DFT (r2SCAN) predicts that Co7Zr4Ge6 (space group Im-3m, cubic) has a free-carrier plasma frequency of 1.38 eV, a r.m.s. Fermi speed of 1.55 ×10⁵ m/s, a λ × ρ0 of 44.5 ×10⁻¹⁶ Ω m² and a current spin polarization of 96 %.

DFT (r2SCAN) predicts that In9Pt13 (space group C2/m, monoclinic) has a stiffness coefficient c11 of 277 GPa, a stiffness coefficient c12 of 113 GPa, a stiffness coefficient c13 of 120 GPa, a stiffness coefficient c22 of 238 GPa, a stiffness coefficient c23 of 147 GPa and a stiffness coefficient c33 of 238 GPa.